Computed values

GeP2S6 in No. 146, at a temperature of 300 K by r²SCAN+rVV10 -> median speed of the phonons responsible for heat conduction along the hardest heat-flow direction 2.1 km s⁻¹, median lifetime of phonons carrying heat along the worst-conducting direction 34 ps
PtP2O6F2 in No. 147, at a temperature of 300 K by r²SCAN+rVV10 -> median speed of the phonons responsible for heat conduction along the hardest heat-flow direction 1.1 km s⁻¹, median lifetime of phonons carrying heat along the worst-conducting direction 38 ps
BaSr3Bi2O (barium strontium bismuth oxide) in No. 107, at a temperature of 300 K by r²SCAN+rVV10 -> median speed of the phonons responsible for heat conduction along the hardest heat-flow direction 1.4 km s⁻¹, median lifetime of phonons carrying heat along the worst-conducting direction 34 ps
trigonal Se in P3121, at 300 K by r²SCAN+rVV10 -> median speed of the phonons responsible for heat conduction along the hardest heat-flow direction 0.95 km s⁻¹, median lifetime of phonons carrying heat along the worst-conducting direction 6.5 ps